[r2SCAN+rVV10] C17H18N2O in #2: nearest neighbours (H–N) = 1.02 Å, nearest neighbours (C–H) = 1.08 Å, nearest neighbours (C–O) = 1.25 Å, nearest neighbours (C–N) = 1.35 Å, nearest neighbours (N–N) = 1.38 Å
[r2SCAN with spin–orbit coupling] Ga2TeS2 in I41md, electrons: highest power factor over relaxation time (300 K) = 15 ×10¹⁰ W/(m K² s), highest power factor over relaxation time (600 K) = 38 ×10¹⁰ W/(m K² s), highest power factor over relaxation time (900 K) = 53 ×10¹⁰ W/(m K² s)
[r2SCAN with spin–orbit coupling] Ca4NF5 in #71, hole transport: highest power factor over relaxation time (300 K) = 18 ×10¹⁰ W/(m K² s), highest power factor over relaxation time (600 K) = 26 ×10¹⁰ W/(m K² s), highest power factor over relaxation time (900 K) = 26 ×10¹⁰ W/(m K² s)
[hybrid DFT (HSE06)] zinc-blende ZnS in #216, uniaxial [001] strain of -1%: computed band gap = 3.4 eV [observed: unstrained ZnS (zincblende, F-43m): band gap = 3.7 eV (300 K)]
[r2SCAN+U] barium cobalt niobate in #164: electrons per atom (filled shells, O 2p) = 5.1, band centre from the valence band top (filled shells, O 2p) = -2.43 eV
[HSE06 with spin–orbit coupling] GaP/AlAs0.5P0.5 heterojunction (substrate: AlAs0.5P0.5(001)): electron barrier from the first layer into the second = -0.213 eV, hole barrier from the first layer into the second = 0.424 eV, computed first layer's gap = 1.849 eV, computed second layer's gap = 2.060 eV
[DFT (PBEsol)] SnZrYC in #164: lowest optical phonon at the zone centre (negative if imaginary) = 57.06 cm⁻¹, resistivity from phonons at 300 K (along c) = 293.7 μΩ cm
[hybrid DFT (HSE06)] Sr4TeS3 in #166: computed least direct gap = 2.90 eV, computed band gap with spin-orbit coupling = 1.98 eV, computed least direct gap with spin-orbit coupling = 2.84 eV